Calculated properties

formula & space group & functional & remark & magnetic moment per formula unit [μB] \\
\hline
InGaS3 & Cmc21 & r2SCAN+rVV10 & - & 0.00 \\
Li$_{2}$FeC$_{2}$O$_{6}$ & P2$_{1}$/c, #14 & r²SCAN & - & 0.00 \\
Ta$_{2}$Co$_{3}$Ga & P6$_{3}$/mmc, #194 & r²SCAN & - & 6.2 \\
AuTlPo & Pmma, #51 & r2SCAN+rVV10 & - & 0.00 \\
AlFe$_{2}$Nd & Pmma, no. 51 & r²SCAN & 4f moments left out; the magnetic order is undecided & 4.17 \\
CaNi$_{4}$P$_{2}$ & P4$_{2}$/mnm, #136 & r2SCAN+rVV10 & - & 0.00 \\
TaMnCo2 & Fm-3m & r²SCAN & - & 6.0 \\
Co2AgAl2 & I4/mmm & GGA-PBE & doubtful; another spin order may be lower & 2.28 \\
NaTiO(AsO$_{4}$) & Cc, #9 & GGA-PBEsol & - & 0.00 \\
wadeite-type Tl$_{2}$TiSi$_{3}$O$_{9}$ & - & r²SCAN & - & 0.00 \\
CoCuAl$_{2}$ & P4/mmm, #123 & GGA-PBE & - & 0.48 \\
Ag2ZnCoF6 & P21/c & r2SCAN+U & - & 0.00 \\